Compound; Space group; Functional; Result
rhombohedral MgTe; #160; DFT (LDA); "volume of the conventional unit cell (hexagonal axes, Z = 9) 595.3 Å³; volume per atom 33.07 Å³"
triclinic LiSe; #2; BEEF-vdW; "volume of the unit cell (4 atoms) 86.19 Å³; volume per atom 21.55 Å³"